Calculated properties

r2SCAN+rVV10 with HSE06 band edges gives a LaRh(010)/La₂SiO₅(10-1) stack (remark: this method failed a lab check: a barrier's change between two metals on one substrate) a ΦBn of 1.68 eV and a ΦBp of 4.56 eV. r2SCAN with HSE06 band edges gives TaRh₃ on a Ga₂AsP(110) substrate (remark: this method failed its lab check) a ΦBn of 1.20 eV and a ΦBp of 0.60 eV. r2SCAN+rVV10 with HSE06 band edges predicts that an Er(10-10)/SiO₂(001) (P4₁2₁2) stack (remark: this method failed a lab check: a barrier's change between two metals on one substrate; 4f levels left out) has a ΦBn of 2.12 eV and a ΦBp of 5.44 eV. r2SCAN with hybrid band edges gives amorphous Sr0.7Si0.3O1.3 on 4H-SiC (remark: a learned potential made the glass; this method failed a lab check: barrier for electrons) a conduction band offset (Sr₀.₇Si₀.₃O₁.₃ relative to 4H-SiC) of 0.612 eV. r2SCAN with HSE06 band edges gives Pd₅B₂ on a Ge(001) substrate (remark: this method failed its lab check) a ΦBn of 0.63 eV and a ΦBp of 0.02 eV. r2SCAN+rVV10 with HSE06 band edges gives the Cu₃Au(111)/TiO2-terminated SrTiO₃(001) interface a ΦBn of 0.25 eV. r2SCAN+rVV10 with HSE06 band edges predicts that a HfMo₂(111)/tetragonal GeO₂(101) stack (remark: this method failed a lab check: a barrier's change between two metals on one substrate) has a ΦBn of 0.23 eV and a ΦBp of 3.52 eV. r2SCAN+rVV10 with HSE06 band edges predicts that Pm-3m BaMoO3(100) on Fd-3m Ge(100), fit 3 (remark: this method failed a lab check: a barrier's change between two metals on one substrate) has a ΦBn of 0.732 eV and a ΦBp of -0.0610 eV. r2SCAN with HSE06 band edges predicts that K on a BP(110) substrate (remark: this method failed a lab check: a barrier's change between two contacts on one III–V crystal; this method failed a lab check: a barrier's change between two nitrides or other such compounds on Si or Ge) has a ΦBn of 1.14 eV and a ΦBp of 0.805 eV. r2SCAN+rVV10 with HSE06 band edges predicts that P21/m HfTe3(001) on Pm-3m SrTiO3(100) (remark: this method failed a lab check: a barrier's change between two metals on one substrate) has a ΦBn of 1.61 eV and a ΦBp of 1.72 eV. r2SCAN+rVV10 with HSE06 band edges gives a tetragonal MoO₂(001)/SnO₂(100) stack, fit 3 (remark: this method failed a lab check: a barrier's change between two metals on one substrate) a ΦBn of -0.480 eV and a ΦBp of 3.33 eV. r2SCAN with HSE06 band edges gives NiSi2 on InGaP2(001) (remark: this method failed a lab check: a barrier's change between two contacts on one III–V crystal; this method failed a lab check: a barrier's change between two nitrides or other such compounds on Si or Ge) a ΦBn of 1.15 eV and a ΦBp of 0.578 eV. r2SCAN with HSE06 band edges predicts that Pb on AlGaSb2(001) (remark: this method failed a lab check: a barrier's change between two contacts on one III–V crystal; this method failed a lab check: a barrier's change between two nitrides or other such compounds on Si or Ge) has a ΦBn of 0.65 eV and a ΦBp of 0.19 eV. r2SCAN with HSE06 band edges gives Nb on a GaSb(001) substrate (remark: this method failed a lab check: a barrier's change between two contacts on one III–V crystal; this method failed a lab check: a barrier's change between two nitrides or other such compounds on Si or Ge) a ΦBn of 0.43 eV and a ΦBp of 0.10 eV. r2SCAN+rVV10 with HSE06 band edges predicts that a CuAl(11-2)/FeGa₃(101) stack (remark: this method failed a lab check: a barrier's change between two metals on one substrate) has a ΦBn of 0.52 eV and a ΦBp of 0.40 eV. r2SCAN+rVV10 with HSE06 band edges gives a hexagonal Co(0001)/SrZnO₂(001) stack (remark: this method failed a lab check: a barrier's change between two metals on one substrate) a ΦBn of 0.794 eV and a ΦBp of 3.06 eV. r2SCAN+rVV10 with HSE06 band edges predicts that an Al(110)/Bi₂S₃(100) stack (remark: this method failed a lab check: a barrier's change between two metals on one substrate) has a ΦBn of -0.324 eV and a ΦBp of 1.95 eV. r2SCAN+rVV10 with HSE06 band edges gives MoSSe monolayer (Se side down) supported on TiS₂ (remark: this method failed a lab check: a barrier's change between two contacts, against spectra) a ΦBn of 1.767 eV and a ΦBp of 0.18 eV. r2SCAN+rVV10 with HSE06 band edges gives a RhTe(10-10)/Sr₂Ta₂O₇(010) stack (remark: this method failed a lab check: a barrier's change between two metals on one substrate) a ΦBn of 1.77 eV and a ΦBp of 2.58 eV. r2SCAN with HSE06 band edges gives Zr₆FeAl₂ on a Si(001) substrate (remark: this method failed its lab check) a ΦBn of 0.19 eV and a ΦBp of 0.93 eV. r2SCAN+rVV10 with HSE06 band edges predicts that a hexagonal C(0001)/SrGa₂Te₄(010) stack (remark: this method failed a lab check: a barrier's change between two metals on one substrate) has a ΦBn of 0.895 eV and a ΦBp of -0.0484 eV. r2SCAN+rVV10 with HSE06 band edges gives a Rh(111)/BaAgSb(0001) stack (remark: this method failed a lab check: a barrier's change between two metals on one substrate) a ΦBn of 0.85 eV and a ΦBp of -0.50 eV. r2SCAN+rVV10 with HSE06 band edges predicts that a Dy(10-11)/InGaN₂(010) [wurtzite (10-10)] stack (remark: this method failed a lab check: a barrier's change between two metals on one substrate; 4f levels left out) has a ΦBn of -0.35 eV and a ΦBp of 1.94 eV. r2SCAN+rVV10 with HSE06 band edges gives WSi₂N₄ monolayer supported on Cu(100) (remark: this method failed a lab check: a barrier's change between two contacts, against spectra) a ΦBn of 0.691 eV and a ΦBp of 2.00 eV. r2SCAN with HSE06 band edges predicts that Zr₅Si₃ on an InAlP₂(001) substrate (remark: this method failed a lab check: a barrier's change between two contacts on one III–V crystal; this method failed a lab check: a barrier's change between two nitrides or other such compounds on Si or Ge) has a ΦBn of 1.17 eV and a ΦBp of 1.07 eV. r2SCAN+rVV10 with HSE06 band edges predicts that a Tm(0001)/HfGeTe₄(010) stack (remark: this method failed a lab check: a barrier's change between two metals on one substrate; 4f levels left out) has a ΦBn of 0.18 eV and a ΦBp of 0.47 eV. r2SCAN+rVV10 with HSE06 band edges gives Cu(111) on In2O3(110) (bixbyite structure) a ΦBn of 0.00858 eV. r2SCAN with HSE06 band edges predicts that VSi₂ on a CdZnTe₂(001) substrate (remark: this method failed a lab check: a barrier's change between two contacts on one III–V crystal; this method failed a lab check: a barrier's change between two nitrides or other such compounds on Si or Ge) has a ΦBn of 0.943 eV and a ΦBp of 0.534 eV. r2SCAN+rVV10 with HSE06 band edges gives Fm-3m NbN(100) on P63mc GaN(10-10) (remark: this method failed a lab check: a barrier's change between two metals on one substrate) a ΦBn of 1.30 eV and a ΦBp of 1.90 eV. r2SCAN+rVV10 with HSE06 band edges predicts that the Ir(001)/YOF(0001) interface has a ΦBn of 4.13 eV. r2SCAN+rVV10 with HSE06 band edges predicts that an Au(111)/CdAs₂O₆(10-10) stack (remark: this method failed a lab check: a barrier's change between two metals on one substrate) has a ΦBn of 0.0698 eV and a ΦBp of 4.15 eV. r2SCAN+rVV10 with HSE06 band edges gives an IrO₂(101)/AlInAs₂(100) [zincblende (110)] stack (remark: this method failed a lab check: a barrier's change between two metals on one substrate) a ΦBn of 0.88 eV and a ΦBp of 0.52 eV.